DFT results

formula	symmetry	method	result
Na2OsVO6	R3	r2SCAN+U	volume of the conventional unit cell (hexagonal axes, Z = 3) 356.4 Å³
Ni3In2Ge	P6/mmm	DFT (PBEsol)	unit-cell volume 94.96 Å³; number of atoms in the cell 6
CdI2-type MgI2	-	MACE-MPA-0 (a learned potential that was trained on PBE), at its own relaxed structure and not DFT's	unit cell volume (Z = 1) 130.9 Å³
Ca4Pt3Cu	Pmm2	DFT (r2SCAN)	cell volume V 183.7 Å³; number of formula units Z 1
ReB2	Pmmn	PET-OMat-S (machine-learned potential)	unit cell volume 55.06 Å³; number of formula units Z 2; volume per atom 9.177 Å³
RbTlSiTe2S	C2/m	r2SCAN+rVV10	unit cell volume 813.8 Å³; number of formula units Z 4; volume per atom 33.91 Å³
FeNi2MgN	P4/mmm	hybrid DFT (HSE06)	unit cell volume 56.94 Å³; number of formula units Z 1
K2NaScBi2	Ibam	r2SCAN+rVV10	conventional cell volume 857.3 Å³; number of atoms in the cell 24
ZnGaAlS4	I-4	DFT (r2SCAN)	unit cell volume (Z = 2) 292.9 Å³; volume per atom 20.92 Å³
CuAlZrS4	P4122	DFT (r2SCAN)	volume of the unit cell 532.0 Å³; number of atoms in the cell 28; volume per atom 19.00 Å³
Sr2IrO4	P-62m	DFT (r2SCAN)	cell volume V 285.0 Å³; number of atoms in the cell 21
Ti3ZnC	C2/m	DFT (r2SCAN)	unit-cell volume (Z = 4) 281.2 Å³; volume per atom 14.06 Å³
GdAlO3	Ia-3	DFT (r2SCAN)	unit cell volume (160 atoms) 1925 Å³
SrCuPb	I41md	HSEsol	unit cell volume 327.3 Å³; number of atoms in the cell 12
Cs2RbMnO4	P21/m	r2SCAN+U	volume of the unit cell 358.2 Å³; number of formula units Z 2
In3Sb3SeTe8	Cm	PET-OMat-S+D3(BJ) (machine-learned potential)	unit cell volume 899.9 Å³; number of formula units Z 2; volume per atom 30.00 Å³